Calculated properties

K2Zn3O4 in C2/c, interstitial O by r²SCAN -> O–host binding energy for a single guest atom -0.32 eV, relaxation volume of one O interstitial 11.8 Å^3, change in total magnetization of the cell upon insertion of one O atom 0.00 μB